DFT results

triclinic Li$_2$NiNpO$_6$ in P1, triclinic by r2SCAN+U → energy separation between the spin-up and spin-down valence band maxima 0.22 eV, onset of opposite-spin states above the bottom of the conduction band 0.63 eV
monoclinic ScZnSb$_2$ in Cm, monoclinic by r2SCAN meta-GGA → unscreened Drude plasma energy 5.37 eV, smallest principal Drude plasma energy ħω_p 3.55 eV, lowest plasmon energy 15.10 eV, plasmonic quality factor −ε$_1$/ε$_2$ at 633 nm 0.05, opaque-surface solar absorptance α$_{sol}$ 38 %, daylight transmittance of a 10 nm film 21 %
tetragonal Mg$_3$In$_2$Sn in P4/mmm, tetragonal by r2SCAN meta-GGA → V$_{zz}$ at the In nucleus -4.57 ×10²¹ V/m², asymmetry parameter η of the In EFG tensor 0.00, magnitude of the In quadrupole coupling constant 85.3 MHz, highest NQR transition frequency for In 14.2 MHz, V$_{zz}$ at the Sn nucleus -9.45 ×10²¹ V/m², asymmetry parameter η of the Sn EFG tensor 0.00
monoclinic Sc$_2$Si$_2$O$_7$(110) on top of monoclinic Y$_2$GeO$_5$(20$\bar{1}$) by r2SCAN+rVV10 → interfacial work of separation 1.37 J/m^2, d$_{min}$ (film–substrate) 1.99 angstrom, dipole-induced potential shift at the interface 0.230 eV
erbium pyrogermanate (Er$_2$Ge$_2$O$_7$), germanium self-interstitial (Ge$_{i}$) by HSE06 hybrid DFT (remark: further charges may be stable; 4f levels left out) → (+4/+2) defect level above the top of the valence band 2.48 eV, (+4/+2) defect level below the bottom of the conduction band 3.29 eV, (+2/0) defect level above the top of the valence band 3.91 eV, (+2/0) defect level below the bottom of the conduction band 1.86 eV
Na2BeGeO4 in P21/c by r2SCAN shifted to the HSE06 gap → n$_∞$ 1.62, high-frequency dielectric constant 2.63, RI at 589 nm 1.64, long-wavelength Δn 0.012, optical anisotropy Δn (589 nm) 0.012, Abbe value 55
Mg6ZnAl2 in P-62m by r2SCAN meta-GGA → E$_{form}$ -0.02 eV atom⁻¹
tetragonal Mn$_2$FeF$_6$ in P4$_2$/mnm, tetragonal by HSE06 hybrid DFT → magnitude of the largest Mn magnetic moment within atomic spheres 4.25 Bohr magnetons, magnitude of the largest Fe magnetic moment within atomic spheres 3.48 Bohr magnetons
rhombohedral Na$_2$BaCaCl$_6$ in R3, rhombohedral by r2SCAN+rVV10 → mean atoms-in-molecules (AIM) basin volume for Na 9.0 Å3, mean atoms-in-molecules (AIM) basin volume for Ba 28.0 Å3, mean atoms-in-molecules (AIM) basin volume for Ca 13.6 Å3, mean atoms-in-molecules (AIM) basin volume for Cl 35.6 Å3
rhombohedral BaAgAu$_4$In$_2$ in R$\bar{3}$m, rhombohedral by r2SCAN meta-GGA → plasma frequency 5.14 eV, rms Fermi velocity ⟨v_F²⟩^(1/2) 7.28 ×10⁵ m/s, product of resistivity and mean free path 15.4 ×10⁻¹⁶ Ω m², plasma frequency along the direction where it is lowest 2.19 eV, highest plasma frequency ω$_p$ in any direction 6.10 eV, ρλ along the most favorable axis 11.3 ×10⁻¹⁶ Ω m²
hexagonal YPtP in P$\bar{6}$m2, hexagonal by r2SCAN meta-GGA → elastic modulus c$_{11}$ 250 GPa, elastic modulus c$_{12}$ 155 GPa, elastic modulus c$_{13}$ 82.5 GPa, elastic modulus c$_{33}$ 161 GPa, elastic modulus c$_{44}$ 55.6 GPa
trigonal Ba$_2$Zn$_2$O$_2$TeSe in P3m1, trigonal by r2SCAN meta-GGA → maximum polar-mode LO frequency ω$_{LO}$ 586 cm-1